First-principles data

HISS run on Al6NiCu3 in Amm2 finished: theoretical band gap = 0.00 eV
r2SCAN run on ZnSn in P-6m2 finished: theoretical band gap = 0.00 eV